C16H28CuN2O2 (C2/c, No. 15), -2.25% biaxial strain in the (100) plane by HSE06+D3 => total magnetic moment per atom 0.02 Bohr magnetons per atom
ZrMnAu4 intermetallic (P4/mmm, No. 123) by r²SCAN => magnetic moment on the zirconium atom -0.24 Bohr magnetons, magnetic moment on the manganese atom 4.24 Bohr magnetons